Simulation summary

r2SCAN run on tetragonal Pd2OCl2 (I41/amd, tetragonal) finished: electric field gradient Vzz at O = -0.159 ×10²¹ V/m², O quadrupolar asymmetry parameter ηQ = 0.00, O quadrupolar coupling magnitude = 0.099 MHz, O NQR frequency ν_NQR (highest line) = 0.030 MHz, electric field gradient Vzz at Cl = -18.0 ×10²¹ V/m², Cl quadrupolar asymmetry parameter ηQ = 0.01
r2SCAN run on triclinic Mn3Fe6Co2Ni4 (P-1, triclinic) finished: net magnetic moment μ = 2.23 Bohr magnetons per atom
r2SCAN+rVV10 run on orthorhombic MgHgSe2 (Pmn21, orthorhombic) finished: incompressibility = 51 GPa
HSE06 run on orthorhombic FrCoAlF6 (Imma, orthorhombic) finished: max. abs. magnetic moment per Co atom (within atomic spheres) = 2.65 μB
r2SCAN run on tetragonal Ca3Ga2 (P4/mbm, tetragonal) finished: modulus of rigidity = 21.2 GPa, E = 52.9 GPa, Poisson's ratio (μ) = 0.25, density ρ = 3.07 g cm⁻³, bulk modulus of elasticity = 34.5 GPa, universal anisotropy factor AU = 1.2
optB88-vdW run on trigonal TiSTe (P-3m1, trigonal) finished: mean atomic volume = 23.4 Å³/atom
r2SCAN run on trigonal HfNb3V8 (P3m1, trigonal) finished: elastic constant C11 = 218 GPa, elastic constant C12 = 175 GPa, elastic constant C13 = 159 GPa, elastic constant C33 = 236 GPa, elastic constant C44 = 21.0 GPa, elastic constant C14 = -0.4 GPa
r2SCAN+rVV10 run on monoclinic CaLa5Te6 (C2/m, monoclinic) (remark: metallic, and in good metals electrons carry most of the heat) finished: Pugh ratio (K/G) = 2.19, longitudinal wave speed cL = 3.84 km s⁻¹, shear wave velocity = 2.05 km s⁻¹, mean sound velocity vm = 2.29 km s⁻¹, T_Debye = 211 K, minimum lattice contribution to the thermal conductivity = 0.43 W m-1 K-1